First-principles data

r2SCAN+rVV10 predicts that K(NH3)2Br in C2/c has a heat of formation of -0.67 eV per atom.
r2SCAN shifted to the HSE06 gap with spin–orbit coupling gives ordered Sr0.5Ca0.5PbBr4 in P2/m a refractive index extrapolated to infinite wavelength of 2.00, an ε_inf of 3.98, a n at 589 nm of 2.09, a long-wavelength refractive-index anisotropy of 0.053, a birefringence at a wavelength of 589 nm of 0.062 and a constringence of 14.
DFT (r2SCAN) predicts that a MnZn2(103) slab in I4/mmm has a work function of 4.44 eV.
DFT (r2SCAN) gives SrMg2InSn in I4mm (+1.8% shear deformation between [110] and [001]) (remark: without LO-TO splitting) a highest optical phonon frequency at Γ of 235 cm^-1.
DFT (r2SCAN) predicts that SrMg2Si in P4/nmm has a heat of formation of -0.29 eV per atom.
r2SCAN+rVV10 predicts that NbVCTe2 in P3m1 (remark: metallic, and in good metals electrons carry most of the heat) has a bulk-to-shear modulus ratio of 1.49, a compressional wave velocity of 3.99 km/s, a transverse speed of sound of 2.38 km/s, a vm of 2.63 km/s, a Debye temperature θD of 296 K and a glass limit of κ_lat of 0.69 W/m·K.
r2SCAN+rVV10 predicts that C10H12Cl2N2 in P21/c has an electron effective mass along [010] of 2.5 m₀ and an effective electron mass in the c direction of 3.6 m₀.
DFT (r2SCAN) gives Pt3Cd in Cmmm a one-dimensional r.m.s. amplitude of vibration of platinum atoms at 0 K of 0.030 Å and a one-dimensional r.m.s. amplitude of vibration of cadmium atoms at 0 K of 0.035 Å.
DFT (r2SCAN) gives scheelite-type NaTcO4 in I41/a an energy above hull (E_hull) of 0.0 meV atom⁻¹, an E_coh of 4.89 eV per atom and a density ρ of 3.74 g/cm3.
DFT (r2SCAN) gives YSc3Pt4 in P4/mmm a bulk modulus B of 142 GPa.
DFT (r2SCAN) gives SrIr2Al2 in P4/nmm a modulus of elasticity in shear of 46.5 GPa, a Young's modulus of 124 GPa, a Poisson's ratio of 0.33, a density ρ of 9.22 g/cm3, a bulk modulus (K) of 119 GPa and an A^U of 0.13.
HSE06 with spin–orbit coupling gives n-type carriers in SrNb4O11 in P6322 a Seebeck coefficient at 300 K and a carrier concentration of 1e+18 cm⁻³ of -675 μV K⁻¹, a Seebeck coefficient at 300 K and a carrier concentration of 1e+19 cm⁻³ of -478 μV K⁻¹, a Seebeck coefficient at 300 K and a carrier concentration of 1e+20 cm⁻³ of -288 μV K⁻¹ and a Seebeck coefficient at 300 K and a carrier concentration of 1e+21 cm⁻³ of -136 μV K⁻¹.
DFT (r2SCAN) gives La3MnIn3Ge2 in P-62m a normalized volume derivative of the magnetic moment, (V/M)(dM/dV) of 0.44 and a bulk modulus (K) of 65.1 GPa.
DFT (r2SCAN) gives an Ag2FeGeSe4(010) slab in Pmn21 (terminated by Ag2Se2 over FeGeSe, from the bulk band edges) a surface ionization energy of 5.13 eV.
r2SCAN+rVV10 predicts that a-(Al2O3)0.212(TiO2)0.085(TeO2)0.703 (remark: a learned potential made the glass) has a mean Born effective charge (BEC) on aluminum atoms of 3.10 e, a mean Born effective charge (BEC) on oxygen atoms of -2.03 e, a mean Born effective charge (BEC) on tellurium atoms of 3.95 e and a mean Born effective charge (BEC) on titanium atoms of 4.50 e.
DFT (r2SCAN) gives Cs2Sc5Th3As4Te6 in R-3m a heat of formation of -1.48 eV per atom.
DFT (r2SCAN) predicts that BaCu2F8 in I422 has a zz component of the Ba electric-field-gradient tensor in its principal axis system of -7.69 ×10²¹ V/m², an EFG asymmetry parameter η at the Ba site of 0.00, a Ba quadrupolar coupling constant CQ (absolute value) of 43.9 MHz, a position of the highest-frequency peak in the barium NQR spectrum of 21.9 MHz, a zz component of the Cu electric-field-gradient tensor in its principal axis system of -23.3 ×10²¹ V/m² and an EFG asymmetry parameter η at the Cu site of 0.01.
DFT (r2SCAN) predicts that Zn2GaO2N in Cmc21 (at T = 300 K) has a single-grain lattice thermal conductivity κl (a axis, 100 nm grain) of 12 W/m·K, a phonon thermal conductivity in the b direction inside one 100 nm grain of 14 W/m·K and an intragrain lattice thermal conductivity along c for a grain size of 100 nm of 16 W/m·K.
DFT (r2SCAN) gives Rb3Ca2H4F3 in Immm a mean Bader charge on rubidium atoms of 0.83 e, a mean Bader charge on calcium atoms of 1.58 e, a mean Bader charge on hydrogen atoms of -0.76 e and a mean Bader charge on fluorine atoms of -0.86 e.
r2SCAN with HSE06 band edges predicts that the H(i) defect in Bi7Nb3O18 in P1 has a transition level (-/+) above Ev of 2.75 eV and a transition level (-/+) below Ec of 0.50 eV.
DFT (r2SCAN) gives Mg2Pd5InSi2 in P4/mbm a PDOS(EF) of palladium 4d orbitals per eV per atom of Pd of 0.20, a PDOS(EF) of indium 5s orbitals per eV per atom of In of 0.054, a PDOS(EF) of indium 5p orbitals per eV per atom of In of 0.30 and a PDOS(EF) of silicon 3p orbitals per eV per atom of Si of 0.47.
DFT (r2SCAN) predicts that a self-trapped electron in IrSb2 in P21/c (remark: no self-trapped carrier was found) has a trapping energy E_trap of 0.00 eV.
DFT (r2SCAN) gives NaTbO2 in I41/amd a volume of 13.8 Å3/atom.
DFT (r2SCAN) gives OsAs2P2 in P21/c (temperature: 300) a r2SCAN BTE lattice thermal conductivity along c at 300 K of 26.55 W/m·K.
r2SCAN+U gives ZnMn2GaO6 in P1 a density of states effective mass for electrons of 1.1 m₀, an electron effective density of states (Nc) at 300 K of 3e+19 cm^-3, an energy of the next same-spin conduction band above the lowest conduction band of 1.18 eV, an energy of the opposite-spin conduction band minimum above the CBM of 2.00 eV, a valence-band hole effective mass of 1.1 m₀ and a mh* (DOS) of 0.91 m₀.
DFT (r2SCAN) gives YTiAl in P4/nmm a ρλ figure of merit for c-axis transport of 20.36 10⁻¹⁶ Ω m².
r2SCAN+rVV10 predicts that a-(La2O3)0.536(Ta2O5)0.282(ZrO2)0.091(TeO2)0.091 (remark: a learned potential made the glass) has a harmonic vibrational heat capacity per unit mass at 500 K of 0.364 J/(g K) and a harmonic vibrational heat capacity per unit mass at 600 K of 0.374 J/(g K).
DFT (r2SCAN) gives Sc2Ru3Sn in Cmmm a volume-specific absorption cross-section σ_abs/V of a small sphere in H₂O (400–700 nm) of 11 μm²/μm³ and a volume-specific absorption cross-section σ_abs/V of a small sphere in H₂O (700–1350 nm) of 8.9 μm²/μm³.
r2SCAN with HSE06 band edges predicts that the Li(Mg) defect in MgSn2O3 in Pnma (Δμ at the growth limit of lowest defect ΔHf) has a formation energy with the Fermi level at midgap of -0.10 eV.
DFT (r2SCAN) gives PdPt8In2 in Immm a width of the hyperbolic region of 0.00 eV and an average interband ε₂ between 800 and 2500 nm of 57.
r2SCAN+rVV10 predicts that the (531) surface of Si3(BO3)4 in F-43c (remark: may be polar) has a specific surface energy of 1.06 J m⁻².
DFT (r2SCAN) gives a BiScO4(101) slab in P2/c a surface ionization energy of 6.00 eV.